First-principles data

When tetragonal TiSrN2 (P4/nmm, No. 129) is calculated with PET-OMAD, quasi-harmonic to first order (on a structure that the potential relaxed and DFT didn't), the mean linear thermal expansivity at room temperature calculated with a machine-learned force field (MLFF) is 6.5 ppm/K, the mean linear thermal expansion coefficient from 300 to 1000 K predicted by a machine-learning potential is 7.7 ppm/K, the MLIP-predicted mode-averaged Gruneisen parameter at room temperature is 1.06, the a-axis CTE at room temperature (MLIP) is 10.8 ppm/K, the linear thermal expansion coefficient along the b axis at room temperature from a machine-learned potential is 10.8 ppm/K and the αc (300 K, MLIP) is -2.1 ppm/K.
We ran revTPSS on orthorhombic ordered Hf0.25Zr0.25Ti0.5GeSi (C222, No. 21) and found that its formation energy per atom is -0.63 eV per atom.